Ru3PdGa4 in Pmmm was studied in r2SCAN+rVV10, where its net magnetic moment per formula unit equals 0.00 μB. Within r2SCAN, Cs3TbF6 in Fm-3m (remark: other calculations of this phase find no net moment) is found to have a magnetic moment of 6.0 μB per formula unit.